Simulation summary

Task: estimate the derived from HSE06, and from the study of a defect (r²SCAN+rVV10, against HSE06's band edges) result for Cs on Ba's site in Ba2MgH6 (P-3m1).
Answer: energy distance of the dopant acceptor level from the valence or conduction band edge, whichever is closer 1.69 eV